Within DFT (r2SCAN), Hg2Sb2O7 [Fd-3m] is found to have an atomic volume of 12.8 Å³ per atom.

tetragonal NbNi2Zn [P4/mmm] was studied in DFT (PBEsol), where its wavenumber of the lowest-lying optical phonon at the Brillouin zone centre (negative if imaginary) equals 149.1 cm^-1, its phonon resistivity ρph perpendicular to c at T = 300 K equals 11.37 uOhm cm, its phonon-limited resistivity along the c axis at 300 K equals 12.76 uOhm cm, its e-ph coupling constant equals 0.267 and its electron MFP at 300 K equals 8.911 nm.

Na2Cr2PaS6 [C2/m] was studied in DFT (r2SCAN), where its Cr 3d electron count per atom (filled states) equals 4.7, its occupied Cr 3d band centre relative to EF equals -3.11 eV, its Pa 6d electron count per atom (filled states) equals 2.7, its Pa 5f electron count per atom (filled states) equals 1.7, its occupied Pa 5f band centre relative to EF equals -2.38 eV and its S 3p electron count per atom (filled states) equals 4.7.

Within r2SCAN+U+rVV10, trigonal Br6CrCs2Na [P-3m1] is found to have an effective mass of holes in the a–b plane of 1.4 m0 and a hole mass parallel to the c-axis of 4.3 m0.